Simulation summary

LAK predicts that HfIr2Cu (space group No. 123) has a near-Fermi-level density of states (DOS, window half-width ≈ 0.2 eV) of 0.864 states/eV per atom and an average band velocity magnitude at E_F of 2.963 10⁵ m/s.
WC gives indium(I) selenide (In2Se) (space group No. 164) (same cell size and shape as In2Te) a near-Fermi-level density of states (DOS, window half-width ≈ 0.2 eV) of 0.222 states/eV per atom.